Simulation summary

La₂Au₄Al₃Sn (space group P-4m2, No. 115); r2SCAN (remark: metallic, and in good metals electrons carry most of the heat); ratio of bulk to shear moduli (K/G): 2.60; speed of longitudinal sound waves: 3.91 km s⁻¹; transverse sound velocity: 1.97 km s⁻¹; mean sound speed: 2.21 km s⁻¹; TD: 236 K; κph,min: 0.56 W/(m·K)
ScFe₃Rh₄ (space group P4/mmm, No. 123); r2SCAN (remark: metallic, and in good metals electrons carry most of the heat); ratio of bulk to shear moduli (K/G): 2.47; speed of longitudinal sound waves: 5.67 km s⁻¹; transverse sound velocity: 2.91 km s⁻¹; mean sound speed: 3.26 km s⁻¹; TD: 401 K; κph,min: 1.1 W/(m·K)
CdZn3O4 (space group P3m1); r2SCAN; ratio of bulk to shear moduli (K/G): 4.27; speed of longitudinal sound waves: 5.39 km s⁻¹; transverse sound velocity: 2.28 km s⁻¹; mean sound speed: 2.57 km s⁻¹; TD: 328 K; κph,min: 1.0 W/(m·K)
Ta₂PtSe₄S₂ (space group C2/m, No. 12); r²SCAN+rVV10 (remark: metallic, and in good metals electrons carry most of the heat); ratio of bulk to shear moduli (K/G): 1.92; speed of longitudinal sound waves: 3.08 km s⁻¹; transverse sound velocity: 1.70 km s⁻¹; mean sound speed: 1.90 km s⁻¹; TD: 204 K; κph,min: 0.47 W/(m·K)
NaSbP2S6 (space group P21/c); r2SCAN; ratio of bulk to shear moduli (K/G): 1.74; speed of longitudinal sound waves: 3.50 km s⁻¹; transverse sound velocity: 2.00 km s⁻¹; mean sound speed: 2.22 km s⁻¹; TD: 232 K; κph,min: 0.51 W/(m·K)
MnRuAs₂ (space group Pmn2₁, No. 31); r2SCAN (remark: metallic, and in good metals electrons carry most of the heat); ratio of bulk to shear moduli (K/G): 1.91; speed of longitudinal sound waves: 4.99 km s⁻¹; transverse sound velocity: 2.77 km s⁻¹; mean sound speed: 3.09 km s⁻¹; TD: 367 K; κph,min: 0.94 W/(m·K)
LaMn₂Si (space group R3m, No. 160); r2SCAN (remark: metallic, and in good metals electrons carry most of the heat); ratio of bulk to shear moduli (K/G): 1.29; speed of longitudinal sound waves: 4.96 km s⁻¹; transverse sound velocity: 3.06 km s⁻¹; mean sound speed: 3.37 km s⁻¹; TD: 365 K; κph,min: 0.82 W/(m·K)
Pb9TiO11 (space group P4); r²SCAN+rVV10; ratio of bulk to shear moduli (K/G): 1.73; speed of longitudinal sound waves: 2.57 km s⁻¹; transverse sound velocity: 1.47 km s⁻¹; mean sound speed: 1.63 km s⁻¹; TD: 185 K; κph,min: 0.44 W/(m·K)
pyrite-type NiS2 (space group Pa-3); r2SCAN; ratio of bulk to shear moduli (K/G): 1.34; speed of longitudinal sound waves: 6.51 km s⁻¹; transverse sound velocity: 3.98 km s⁻¹; mean sound speed: 4.40 km s⁻¹; TD: 526 K; κph,min: 1.3 W/(m·K)
ScCo₆Si₆ (space group P6/mmm, No. 191); r2SCAN (remark: metallic, and in good metals electrons carry most of the heat); ratio of bulk to shear moduli (K/G): 1.47; speed of longitudinal sound waves: 8.08 km s⁻¹; transverse sound velocity: 4.83 km s⁻¹; mean sound speed: 5.34 km s⁻¹; TD: 701 K; κph,min: 1.9 W/(m·K)
Sc₈MnZn₂ (space group C2/m, No. 12); r2SCAN (remark: metallic, and in good metals electrons carry most of the heat); ratio of bulk to shear moduli (K/G): 2.04; speed of longitudinal sound waves: 5.18 km s⁻¹; transverse sound velocity: 2.82 km s⁻¹; mean sound speed: 3.15 km s⁻¹; TD: 338 K; κph,min: 0.78 W/(m·K)
LaGaIrO6 (space group P-31c); r2SCAN; ratio of bulk to shear moduli (K/G): 2.84; speed of longitudinal sound waves: 5.56 km s⁻¹; transverse sound velocity: 2.72 km s⁻¹; mean sound speed: 3.06 km s⁻¹; TD: 384 K; κph,min: 1.1 W/(m·K)
Ti₁₀CuSb₅ (space group I422, No. 97); r2SCAN (remark: metallic, and in good metals electrons carry most of the heat); ratio of bulk to shear moduli (K/G): 1.85; speed of longitudinal sound waves: 5.74 km s⁻¹; transverse sound velocity: 3.22 km s⁻¹; mean sound speed: 3.58 km s⁻¹; TD: 408 K; κph,min: 0.99 W/(m·K)
Mg₃PdPt₂ (space group P4/mmm, No. 123); r2SCAN (remark: metallic, and in good metals electrons carry most of the heat); ratio of bulk to shear moduli (K/G): 2.08; speed of longitudinal sound waves: 4.51 km s⁻¹; transverse sound velocity: 2.44 km s⁻¹; mean sound speed: 2.72 km s⁻¹; TD: 325 K; κph,min: 0.84 W/(m·K)
CaRh3C (space group Pm-3m); r2SCAN (remark: metallic, and in good metals electrons carry most of the heat); ratio of bulk to shear moduli (K/G): 2.27; speed of longitudinal sound waves: 5.90 km s⁻¹; transverse sound velocity: 3.11 km s⁻¹; mean sound speed: 3.47 km s⁻¹; TD: 428 K; κph,min: 1.2 W/(m·K)
Co₂Ni₂Pt (space group C2/m, No. 12); r2SCAN (remark: metallic, and in good metals electrons carry most of the heat); ratio of bulk to shear moduli (K/G): 2.38; speed of longitudinal sound waves: 5.26 km s⁻¹; transverse sound velocity: 2.73 km s⁻¹; mean sound speed: 3.06 km s⁻¹; TD: 400 K; κph,min: 1.2 W/(m·K)
monoclinic silver(I,III) oxide; r2SCAN; ratio of bulk to shear moduli (K/G): 3.80; speed of longitudinal sound waves: 3.67 km s⁻¹; transverse sound velocity: 1.62 km s⁻¹; mean sound speed: 1.83 km s⁻¹; TD: 228 K; κph,min: 0.68 W/(m·K)
BaNpO₄(OH)·H₂O (space group P-1, No. 2); r2SCAN; ratio of bulk to shear moduli (K/G): 2.27; speed of longitudinal sound waves: 3.76 km s⁻¹; transverse sound velocity: 1.98 km s⁻¹; mean sound speed: 2.21 km s⁻¹; TD: 279 K; κph,min: 0.77 W/(m·K)
HfVCo (space group Amm2, No. 38); r2SCAN (remark: metallic, and in good metals electrons carry most of the heat); ratio of bulk to shear moduli (K/G): 2.86; speed of longitudinal sound waves: 4.67 km s⁻¹; transverse sound velocity: 2.28 km s⁻¹; mean sound speed: 2.56 km s⁻¹; TD: 311 K; κph,min: 0.85 W/(m·K)
Pb₂InI₅ (space group I4/mcm, No. 140); r²SCAN+rVV10; ratio of bulk to shear moduli (K/G): 2.03; speed of longitudinal sound waves: 2.30 km s⁻¹; transverse sound velocity: 1.25 km s⁻¹; mean sound speed: 1.40 km s⁻¹; TD: 125 K; κph,min: 0.24 W/(m·K)
potassium arsenite (space group Pbcm, No. 57); r2SCAN; ratio of bulk to shear moduli (K/G): 1.63; speed of longitudinal sound waves: 3.70 km s⁻¹; transverse sound velocity: 2.15 km s⁻¹; mean sound speed: 2.39 km s⁻¹; TD: 271 K; κph,min: 0.65 W/(m·K)
La₂Rh₂Au₃ (space group C2/m, No. 12); r2SCAN (remark: metallic, and in good metals electrons carry most of the heat); ratio of bulk to shear moduli (K/G): 3.70; speed of longitudinal sound waves: 3.42 km s⁻¹; transverse sound velocity: 1.53 km s⁻¹; mean sound speed: 1.72 km s⁻¹; TD: 185 K; κph,min: 0.47 W/(m·K)
WBe₂₂ (space group Fd-3m, No. 227); r2SCAN (remark: metallic, and in good metals electrons carry most of the heat); ratio of bulk to shear moduli (K/G): 0.84; speed of longitudinal sound waves: 10.4 km s⁻¹; transverse sound velocity: 7.02 km s⁻¹; mean sound speed: 7.66 km s⁻¹; TD: 1122 K; κph,min: 3.3 W/(m·K)
CuZnMnSnSe₄ (space group I-4, No. 82); r²SCAN+rVV10; ratio of bulk to shear moduli (K/G): 4.85; speed of longitudinal sound waves: 3.71 km s⁻¹; transverse sound velocity: 1.49 km s⁻¹; mean sound speed: 1.69 km s⁻¹; TD: 173 K; κph,min: 0.44 W/(m·K)
Pb3Mn5V2O16 (space group P-3m1); r²SCAN+U; ratio of bulk to shear moduli (K/G): 2.72; speed of longitudinal sound waves: 5.39 km s⁻¹; transverse sound velocity: 2.68 km s⁻¹; mean sound speed: 3.01 km s⁻¹; TD: 386 K; κph,min: 1.1 W/(m·K)
Mg₂ZnWN₄ (space group I-42m, No. 121); r2SCAN; ratio of bulk to shear moduli (K/G): 2.14; speed of longitudinal sound waves: 6.28 km s⁻¹; transverse sound velocity: 3.37 km s⁻¹; mean sound speed: 3.77 km s⁻¹; TD: 481 K; κph,min: 1.3 W/(m·K)
C8H12CdCl2N6O6 (space group P-1); r²SCAN+rVV10; ratio of bulk to shear moduli (K/G): 2.47; speed of longitudinal sound waves: 3.66 km s⁻¹; transverse sound velocity: 1.88 km s⁻¹; mean sound speed: 2.10 km s⁻¹; TD: 286 K; κph,min: 0.86 W/(m·K)
SmMg₂H₇ (space group P4₁2₁2, No. 92); r2SCAN; ratio of bulk to shear moduli (K/G): 1.46; speed of longitudinal sound waves: 5.93 km s⁻¹; transverse sound velocity: 3.55 km s⁻¹; mean sound speed: 3.93 km s⁻¹; TD: 563 K; κph,min: 1.7 W/(m·K)
LaMnO₄ (space group I4₁/amd, No. 141); r²SCAN+U; ratio of bulk to shear moduli (K/G): 3.47; speed of longitudinal sound waves: 5.70 km s⁻¹; transverse sound velocity: 2.60 km s⁻¹; mean sound speed: 2.93 km s⁻¹; TD: 354 K; κph,min: 1.0 W/(m·K)
VFe3Ga (space group Cmcm); r2SCAN (remark: metallic, and in good metals electrons carry most of the heat); ratio of bulk to shear moduli (K/G): 2.50; speed of longitudinal sound waves: 5.42 km s⁻¹; transverse sound velocity: 2.77 km s⁻¹; mean sound speed: 3.10 km s⁻¹; TD: 399 K; κph,min: 1.1 W/(m·K)
Ca₆As₃P (space group P2₁/c, No. 14); r²SCAN+rVV10; ratio of bulk to shear moduli (K/G): 2.81; speed of longitudinal sound waves: 4.68 km s⁻¹; transverse sound velocity: 2.30 km s⁻¹; mean sound speed: 2.58 km s⁻¹; TD: 251 K; κph,min: 0.55 W/(m·K)
antiperovskite Mn₃IrN (space group Pm-3m, No. 221); r2SCAN (remark: metallic, and in good metals electrons carry most of the heat); ratio of bulk to shear moduli (K/G): 1.65; speed of longitudinal sound waves: 5.57 km s⁻¹; transverse sound velocity: 3.22 km s⁻¹; mean sound speed: 3.58 km s⁻¹; TD: 463 K; κph,min: 1.3 W/(m·K)